{"formula": "Ba2BiRhO6", "sg": "Fm-3m", "xc": "r2SCAN meta-GGA", "net magnetization [T]": 0.15, "degree of spin polarisation at the Fermi energy [%]": -92}
{"formula": "CrMnIrSi", "sg": "F-43m", "xc": "r2SCAN meta-GGA", "net magnetization [T]": 0.46, "degree of spin polarisation at the Fermi energy [%]": 100}
{"formula": "HgAuUTe3", "sg": "Cmcm", "xc": "r2SCAN+rVV10", "net magnetization [T]": 0.14, "degree of spin polarisation at the Fermi energy [%]": 14}
{"formula": "TlAgNpBr6", "sg": "P-31c", "xc": "r2SCAN+rVV10", "net magnetization [T]": 0.11}